Calculated properties

ZnFe₅Nb₄ in P4/mmm | DFT (r2SCAN) | field gradient Vzz (Zn): -1.75 ×10²¹ V/m² | field gradient's asymmetry (Zn): 0.00 | quadrupole coupling size (Zn): 5.15 MHz | highest NQR line (Zn): 1.54 MHz
AlCsSb₄ in Pnma | r2SCAN+rVV10 | shear modulus: 17 GPa | Young's modulus: 41 GPa
MnLiGe₂O₆ in C2/c | r2SCAN+U | energy above hull: 26 meV/atom | density: 4.47 g/cm³
SnCs₂Cl₄Br₂ in C2/m | DFT (LDA) | lowest optical phonon at the zone centre (negative if imaginary): 42.74 cm⁻¹
Ta₃HfN₆ in P2₁/m | DFT (r2SCAN) | density: 12.29 g/cm³ | cohesive energy: 7.27 eV/atom | states at Fermi level: 0.20 per eV per atom
MgPdSi in P21/c | DFT (r2SCAN) | field gradient Vzz (Mg): -0.36 ×10²¹ V/m² | field gradient's asymmetry (Mg): 0.03 | quadrupole coupling size (Mg): 1.75 MHz | highest NQR line (Mg): 0.526 MHz | field gradient Vzz (Pd): 2.18 ×10²¹ V/m² | field gradient's asymmetry (Pd): 0.82
HfSiO₄ in I4₁/amd, defect pair of a Si-on-Hf antisite defect and a Hf vacancy defect | PBE0 (remark: the host may rearrange around Si_Hf–v_Hf(+1); the host may rearrange around v_Hf(+1)) | binding energy (positive if they attract) (Si_Hf(0) + v_Hf(+1) → Si_Hf–v_Hf(+1)): 1.94 eV
RuPtCoO₆ in P3̄1c, T/K = 300 | r2SCAN+U | median free path (heat carriers): 33 nm | median speed (heat carriers): 2.7 km/s | median lifetime (heat carriers): 11 ps